{"compound": "Cr₃Mn₃B₄", "space_group": "Amm2", "method": "r2SCAN meta-GGA", "saturation magnetisation μ_0M_s [T]": 0.91, "spin polarization at EF [%]": 26}